Calculated properties

formula	symmetry	experiment	functional	remark	theoretical band gap [eV]
tetragonal NdTbCu2O2Se2	P4mm, tetragonal	-	HSE06	4f levels left out	2.42
UGeSe	I4/mmm	-	HSE06	-	0.00
NiCo5Ge3	P63/mcm	-	r²SCAN	-	0.00
orthorhombic CsCeCdSe3	Cmcm, orthorhombic	band gap 2.4 eV (orthorhombic)	r2SCANh	-	2.72